Simulation summary

## 4H-SiC, B-for-Si substitution complexed with antisite C on the Si sublattice (B_Si–C_Si)
r²SCAN results
E_bind (isolated defects minus complex) for B_Si′ + C_Si× → (B_Si–C_Si)′: -0.04 eV

## scottyite (BaCu₂Si₂O₇)
r²SCAN results
energy above hull (E_hull): 6 meV/atom
cohesive energy: 5.62 eV atom⁻¹
volumetric mass density: 4.60 g cm⁻³